Calculated properties

tetragonal TaVSe<sub>8</sub> (P422, tetragonal) / SevenNet-l3i5 (machine-learned potential) / volume of the conventional unit cell (Z = 1): 229.3 Å³ / volume per atom: 22.93 Å³